When the O 1s photoelectron line of rhombohedral LaNiO3 (reference: IrO2, in space group 136) is calculated with r2SCAN, the XPS binding energy referenced to EF is 528.15 eV, the core-level ΔEb is -1.85 eV, the initial-state core-level shift is -2.08 eV and the final-state contribution to the CLS is 0.23 eV. We ran MACE-MPA-0 (machine-learned potential) on V2Cu3 (space group I4/mmm) (remark: without LO-TO splitting) and found that its highest optical phonon frequency at Γ is 234 cm⁻¹.